Formula & Symmetry & Functional & ε2^inter(0.5 eV) & ε2^inter(0.75 eV) & ε2^inter(1 eV) & ε2^inter(1.25 eV) & ε2^inter(1.5 eV) & ε2^inter(2 eV) \\
\hline
TiRh6In5 & Cmmm & r2SCAN & 33 & 23 & 28 & 28 & 23 & 23 \\